First-principles data

ScHf3N4 [Cmmm], element: Sc by r2SCAN, harmonic => one-dimensional root-mean-square displacement of scandium at 298 K from r2SCAN 0.056 Å